Au5 Pt1 in No. 189 by HSE → density of states within about 0.2 eV of the Fermi level 0.248 states/eV per atom
CsCu2PtCl8 in R-3 by HSE → computed gap of one spin 2.52 eV
Lu2 Zn17 in No. 194 by r²SCAN → states at the Fermi level per eV per atom of its element (Lu 5d) 0.78, states at the Fermi level per eV per atom of its element (Lu 4f) 0.001, states at the Fermi level per eV per atom of its element (Zn 3d) 0.007
ScHfN2 in R-3m, (11-20) surface, 4.8 Å film by HSE12s → computed band gap 0.00 eV